Calculated properties

## tetragonal Hf₃Ni₂ in P4/mbm, no. 127
r²SCAN results
cell volume: 171.3 Å³
number of atoms in the cell: 10

## orthorhombic Sc₄GaO in Cmcm, no. 63
r²SCAN results
unit-cell volume: 423.6 Å³
number of formula units Z: 4

## tetragonal In₅P₃Sb₂ in I4̄m2, no. 119
SevenNet-0 (machine-learned potential) results
volume of the unit cell: 605.5 Å³
number of formula units Z: 2

## normal spinel MgAl₂O₄
PET-MAD-S 1.6+D3(BJ) (machine-learned potential) results
unit cell volume: 521.7 Å³
number of formula units Z: 8
volume per atom: 9.317 Å³